Computed values

NaSrHgBi (No. 216) (-1.5% (001) biaxial strain) was studied in r²SCAN, where its volume equals 30.1 Å³/atom.
Ba3SnP3 (P21/c) was studied in r2SCAN + spin-orbit coupling (remark: The undoped crystal's own electrons and holes change the coefficient by 10 μV/K or more up to 10¹⁸ per cm³ at 900 K, and the second set's often at heavier doping and lower temperature too. Those values hang on the gap, and on giving electrons and holes the same relaxation time. r2SCAN usually makes a gap too narrow. HSE06 gives these bands a gap of 1.37 eV), where its undoped carriers of each sign (600 K) equals 5.1e+15 per cm³ and its undoped carriers of each sign (900 K) equals 3.4e+17 per cm³.
Within HSE06, GaAlPSb (Pmm2) (+3% biaxial strain in the (010) plane, other dimensions held) is found to have a computed smallest direct gap of 0.745 eV.
Within r2SCAN+U, K4Mg3MnF12 (No. 229) is found to have an elastic constant (C11) of 144 GPa, an elastic constant (C12) of 42.1 GPa and an elastic constant (C44) of 41.4 GPa.
TiAgGa (No. 38) was studied in MS-B86bl, where its formation energy equals -0.27 eV/atom.
NiAgAl2 (P4/mmm) was studied in r²SCAN, where its absorption of a small sphere in water (400 to 700 nm) equals 16 μm²/μm³ and its absorption of a small sphere in water (700 to 1350 nm) equals 7.1 μm²/μm³.
Li2GeSSe2 (No. 44) was studied in r²SCAN, where its lowest optical phonon at the zone centre (negative if imaginary) equals 46.77 cm⁻¹.
Within r2SCAN+rVV10, melt-quenched amorphous Nb2O5-La2O3 (molar ratio 62:38) (remark: a learned potential made the glass; this method failed its lab check; its conductivities tend to be low) is found to have a Allen-Feldman thermal conductivity at 300 K of 0.702 W/(m K) and a thermal diffusivity at 300 K of 0.320 mm²/s.